First-principles data

r²SCAN run on ThTiAsO [P4/nmm] finished: energy above hull = 18 meV/atom, cohesive energy = 6.39 eV/atom, states at Fermi level = 0.19 per eV per atom, unenhanced Sommerfeld coefficient = 1.76 mJ/(mol K²), density = 8.60 g/cm³, formation energy with spin-orbit coupling = -2.306 eV/atom
r²SCAN run on Nb5Rh4Pt [P4/mmm] finished: energy above hull = 12 meV/atom, cohesive energy = 6.46 eV/atom, states at Fermi level = 0.80 per eV per atom, unenhanced Sommerfeld coefficient = 18.7 mJ/(mol K²), density = 11.31 g/cm³, formation energy with spin-orbit coupling = -0.500 eV/atom
r²SCAN run on Ti6GeSb2 [P-62m] finished: energy above hull = 0.0 meV/atom, cohesive energy = 4.73 eV/atom, states at Fermi level = 0.37 per eV per atom, unenhanced Sommerfeld coefficient = 7.92 mJ/(mol K²), density = 6.19 g/cm³, formation energy with spin-orbit coupling = -0.607 eV/atom
r²SCAN run on LaNi2AsN [Cmcm] finished: energy above hull = 0.0 meV/atom, cohesive energy = 5.01 eV/atom, states at Fermi level = 0.70 per eV per atom, unenhanced Sommerfeld coefficient = 8.30 mJ/(mol K²), density = 7.87 g/cm³
r²SCAN run on La3CoCu2 [Pnma] finished: energy above hull = 84 meV/atom, cohesive energy = 4.10 eV/atom, states at Fermi level = 0.87 per eV per atom, unenhanced Sommerfeld coefficient = 12.30 mJ/(mol K²), density = 6.84 g/cm³
r²SCAN run on Mg2IrGa [P63/mmc] finished: energy above hull = 0.0 meV/atom, cohesive energy = 3.85 eV/atom, states at Fermi level = 0.52 per eV per atom, unenhanced Sommerfeld coefficient = 4.84 mJ/(mol K²), density = 7.42 g/cm³, formation energy with spin-orbit coupling = -0.503 eV/atom
r²SCAN run on V3C2 [R-3c] finished: energy above hull = 53 meV/atom, cohesive energy = 6.42 eV/atom, states at Fermi level = 0.71 per eV per atom, unenhanced Sommerfeld coefficient = 8.35 mJ/(mol K²), density = 5.78 g/cm³
r²SCAN run on ScPt2In [P63/mmc] finished: energy above hull = 77 meV/atom, cohesive energy = 5.39 eV/atom, states at Fermi level = 0.49 per eV per atom, unenhanced Sommerfeld coefficient = 4.60 mJ/(mol K²), density = 12.27 g/cm³, formation energy with spin-orbit coupling = -0.915 eV/atom
r²SCAN run on Fe2Cu2Al3 [Cmmm] finished: energy above hull = 46 meV/atom, cohesive energy = 4.18 eV/atom, states at Fermi level = 0.27 per eV per atom, unenhanced Sommerfeld coefficient = 4.41 mJ/(mol K²), density = 5.92 g/cm³
r²SCAN+rVV10 run on Mg2In3Bi4 [C2/m] finished: energy above hull = 127 meV/atom, cohesive energy = 2.43 eV/atom, states at Fermi level = 0.32 per eV per atom, unenhanced Sommerfeld coefficient = 6.75 mJ/(mol K²), density = 7.89 g/cm³, formation energy with spin-orbit coupling = -0.014 eV/atom
r²SCAN run on Ca13Mg2 [P-1] finished: energy above hull = 31 meV/atom, cohesive energy = 2.03 eV/atom, states at Fermi level = 1.13 per eV per atom, unenhanced Sommerfeld coefficient = 39.9 mJ/(mol K²), density = 1.57 g/cm³
r²SCAN+rVV10 run on Tl2CuI2Cl2 [I4/mmm] finished: energy above hull = 7 meV/atom, cohesive energy = 2.82 eV/atom, states at Fermi level = 0.17 per eV per atom, unenhanced Sommerfeld coefficient = 2.80 mJ/(mol K²), density = 6.46 g/cm³, formation energy with spin-orbit coupling = -0.713 eV/atom
r²SCAN+rVV10 run on Mn3AlTe6 [Pm] finished: energy above hull = 34 meV/atom, cohesive energy = 3.37 eV/atom, states at Fermi level = 0.31 per eV per atom, unenhanced Sommerfeld coefficient = 7.3 mJ/(mol K²), density = 5.63 g/cm³, formation energy with spin-orbit coupling = -0.452 eV/atom
r²SCAN run on Hf2ZrAu6 [C2/m] finished: energy above hull = 54 meV/atom, cohesive energy = 4.88 eV/atom, states at Fermi level = 0.52 per eV per atom, unenhanced Sommerfeld coefficient = 11.07 mJ/(mol K²), density = 16.05 g/cm³, formation energy with spin-orbit coupling = -0.589 eV/atom
r²SCAN+rVV10 run on SrIrSb2 [Immm] finished: energy above hull = 53 meV/atom, cohesive energy = 4.49 eV/atom, states at Fermi level = 0.35 per eV per atom, unenhanced Sommerfeld coefficient = 3.28 mJ/(mol K²), density = 8.81 g/cm³, formation energy with spin-orbit coupling = -0.695 eV/atom
r²SCAN run on Bi6ZrO12 [R-3] finished: energy above hull = 91 meV/atom, cohesive energy = 4.34 eV/atom, states at Fermi level = 0.37 per eV per atom, unenhanced Sommerfeld coefficient = 16.7 mJ/(mol K²), density = 8.78 g/cm³, formation energy with spin-orbit coupling = -1.381 eV/atom
r²SCAN run on TiRuRhZn [P4mm] finished: energy above hull = 35 meV/atom, cohesive energy = 5.11 eV/atom, states at Fermi level = 0.48 per eV per atom, unenhanced Sommerfeld coefficient = 4.56 mJ/(mol K²), density = 9.48 g/cm³
r²SCAN run on Sr2Pd6Bi [C2/m] finished: energy above hull = 45 meV/atom, cohesive energy = 3.90 eV/atom, states at Fermi level = 0.51 per eV per atom, unenhanced Sommerfeld coefficient = 10.89 mJ/(mol K²), density = 9.08 g/cm³, formation energy with spin-orbit coupling = -0.493 eV/atom
r²SCAN run on Rh4AuIn5 [P4/mmm] finished: energy above hull = 39 meV/atom, cohesive energy = 4.15 eV/atom, states at Fermi level = 0.34 per eV per atom, unenhanced Sommerfeld coefficient = 8.1 mJ/(mol K²), density = 11.48 g/cm³, formation energy with spin-orbit coupling = -0.430 eV/atom
r²SCAN run on Ca3CuAg [P21/m] finished: energy above hull = 13 meV/atom, cohesive energy = 2.77 eV/atom, states at Fermi level = 0.62 per eV per atom, unenhanced Sommerfeld coefficient = 7.30 mJ/(mol K²), density = 3.47 g/cm³
r²SCAN run on K2Pd3Tl [R-3m] finished: energy above hull = 0.0 meV/atom, cohesive energy = 2.87 eV/atom, states at Fermi level = 0.27 per eV per atom, unenhanced Sommerfeld coefficient = 3.78 mJ/(mol K²), density = 7.56 g/cm³, formation energy with spin-orbit coupling = -0.195 eV/atom
r²SCAN run on Zr2Cr3Fe [Amm2] finished: energy above hull = 129 meV/atom, cohesive energy = 4.34 eV/atom, states at Fermi level = 0.88 per eV per atom, unenhanced Sommerfeld coefficient = 12.42 mJ/(mol K²), density = 6.76 g/cm³
r²SCAN run on Ca6ZnAl [I4/mmm] finished: energy above hull = 31 meV/atom, cohesive energy = 2.31 eV/atom, states at Fermi level = 0.70 per eV per atom, unenhanced Sommerfeld coefficient = 13.12 mJ/(mol K²), density = 2.04 g/cm³
r²SCAN+rVV10 run on Ba2CaPd3Bi4 [P-4m2] finished: energy above hull = 57 meV/atom, cohesive energy = 3.78 eV/atom, states at Fermi level = 0.45 per eV per atom, unenhanced Sommerfeld coefficient = 10.6 mJ/(mol K²), density = 8.65 g/cm³, formation energy with spin-orbit coupling = -0.747 eV/atom
r²SCAN run on Zr2AlSi [Amm2] finished: energy above hull = 25 meV/atom, cohesive energy = 5.69 eV/atom, states at Fermi level = 0.48 per eV per atom, unenhanced Sommerfeld coefficient = 4.56 mJ/(mol K²), density = 5.25 g/cm³
r²SCAN run on RhPdZn2 [Fm-3m] finished: energy above hull = 7 meV/atom, cohesive energy = 3.68 eV/atom, states at Fermi level = 0.24 per eV per atom, unenhanced Sommerfeld coefficient = 2.24 mJ/(mol K²), density = 10.43 g/cm³
r²SCAN run on LaRh4Cu [P-6m2] finished: energy above hull = 0.0 meV/atom, cohesive energy = 5.31 eV/atom, states at Fermi level = 0.85 per eV per atom, unenhanced Sommerfeld coefficient = 12.00 mJ/(mol K²), density = 10.05 g/cm³
r²SCAN run on Hf2ZrC2 [R-3m] finished: energy above hull = 42 meV/atom, cohesive energy = 7.60 eV/atom, states at Fermi level = 0.49 per eV per atom, unenhanced Sommerfeld coefficient = 5.80 mJ/(mol K²), density = 10.31 g/cm³, formation energy with spin-orbit coupling = -0.875 eV/atom
r²SCAN run on Ru5Sn7 [I4mm] finished: energy above hull = 64 meV/atom, cohesive energy = 4.61 eV/atom, states at Fermi level = 0.85 per eV per atom, unenhanced Sommerfeld coefficient = 24.1 mJ/(mol K²), density = 9.45 g/cm³, formation energy with spin-orbit coupling = -0.080 eV/atom
r²SCAN run on Nb4ZnGaC2 [P-6m2] finished: energy above hull = 45 meV/atom, cohesive energy = 6.18 eV/atom, states at Fermi level = 0.37 per eV per atom, unenhanced Sommerfeld coefficient = 7.04 mJ/(mol K²), density = 7.59 g/cm³
r²SCAN run on V3CrGa2N2 [P3m1] finished: energy above hull = 47 meV/atom, cohesive energy = 4.85 eV/atom, states at Fermi level = 0.52 per eV per atom, unenhanced Sommerfeld coefficient = 9.84 mJ/(mol K²), density = 6.62 g/cm³
r²SCAN run on CoNi7 [Fm-3m] finished: energy above hull = 11 meV/atom, cohesive energy = 4.66 eV/atom, states at Fermi level = 1.00 per eV per atom, unenhanced Sommerfeld coefficient = 18.96 mJ/(mol K²), density = 9.23 g/cm³